Calculated properties

C40H28CuN2O6 (space group P-1)
functional: r²SCAN+rVV10 shifted to the HSE06 gap
theoretical onset above band gap: 0.25 eV
onset of direct absorption at 10 per μm: 2.70 eV
direct absorption at 589 nm: 0.00 per μm
efficiency of an ideal solar cell 0.5 μm thick by direct absorption: 11.8 %

Ba1 Cl6 Mn1 Na1 (space group C2)
functional: r²SCAN+U+rVV10 shifted to the HSE06 gap
theoretical onset above band gap: 0.05 eV
onset of direct absorption at 10 per μm: 3.49 eV
direct absorption at 589 nm: 5.0 per μm
efficiency of an ideal solar cell 0.5 μm thick by direct absorption: 15.8 %

Cr1 F6 Ti1 (space group C2/m)
functional: r²SCAN+U shifted to the HSE06 gap
theoretical onset above band gap: 0.20 eV
onset of direct absorption at 10 per μm: 2.98 eV
direct absorption at 589 nm: 0.00 per μm
efficiency of an ideal solar cell 0.5 μm thick by direct absorption: 8.4 %

Sr2TaO3N (space group Cmcm)
functional: r²SCAN shifted to the HSE06 gap
theoretical onset above band gap: 0.00 eV
onset of direct absorption at 10 per μm: 4.23 eV
efficiency of an ideal solar cell 0.5 μm thick by direct absorption: 22.4 %